Computed values

At the r²SCAN + spin-orbit coupling level, Zn2CoTi [Pmmn, No. 59] shows an orbital moments (spins along b, Co) of 0.050 μB.
At the PET-OMat-S (machine-learned potential) level, Sc3CoCu2 [P4/mmm] shows a lowest optical phonon at the zone centre (negative if imaginary) of 91.64 cm⁻¹.
At the r²SCAN level, Pt4V [I4/m, No. 87] shows a volume of 14.8 Å³/atom.
According to r²SCAN, Cu2NaK3P2 [Pm, No. 6] has an electrons per atom (filled shells, K 3p) of 6.0, a band centre from the valence band top (filled shells, K 3p) of -14.81 eV, an electrons per atom (filled shells, Cu 3d) of 9.8, a band centre from the valence band top (filled shells, Cu 3d) of -2.23 eV, an electrons per atom (filled shells, P 3p) of 4.6 and a band centre from the valence band top (filled shells, P 3p) of -1.78 eV.
At the WC level, Co3ScB2 [P6/mmm, No. 191] shows a density of states within about 0.2 eV of the Fermi level of 0.508 states/eV per atom.
According to r²SCAN, Au2Pd10SeS [I4/mmm, No. 139] (-1% uniaxial deformation along [001]) has a density of states within about 0.4 eV of the Fermi level of 0.615 states/eV per atom, an energy relative to the unstrained cell of 0.619 meV/atom and a uniaxial stress, positive in tension of -1.110 GPa.
At the r²SCAN level, PtPdHf2 [Amm2, No. 38] shows a plasma frequency of 3.81 eV, a rms Fermi velocity of 4.73 ×10⁵ m/s, a resistivity times mean free path of 17.0 ×10⁻¹⁶ Ω m², a lowest plasma frequency of 3.47 eV, a highest plasma frequency of 4.35 eV and a resistivity times mean free path along best axis of 13.7 ×10⁻¹⁶ Ω m².
According to HSE06 + spin-orbit coupling, beta-BiKS2 has a undoped conductivity over relaxation time (a, 900 K) of 0.0024 ×10¹⁸ per Ω m s and a undoped conductivity over relaxation time (c, 900 K) of 0.00015 ×10¹⁸ per Ω m s.
At the r²SCAN+U level, NbTiF6 [I4/mmm, No. 139] shows an elastic constant (C11) of 144 GPa, an elastic constant (C12) of 115 GPa, an elastic constant (C13) of 17.1 GPa, an elastic constant (C33) of 261 GPa, an elastic constant (C44) of 5.9 GPa and an elastic constant (C66) of 124 GPa.
According to WC, Al3Ag5 [P4/mmm, No. 123] has a density of states within about 0.2 eV of the Fermi level of 0.278 states/eV per atom.
According to HSE06, Sn2Ca3S7 [Ima2, No. 46] has a calculated least direct gap of 3.14 eV, a calculated band gap with spin-orbit coupling of 3.14 eV and a calculated least direct gap with spin-orbit coupling of 3.14 eV.
At the r²SCAN shifted to the HSE06 gap level, Ho2CrS4 [Pca21] shows a refractive index at long wavelengths of 2.77, an electronic permittivity of 7.65, a refractive index at 589 nm of 2.83, a birefringence at long wavelengths of 0.341, a birefringence at 589 nm of 1.551 and an onset of direct absorption at 1 per μm of 1.53 eV.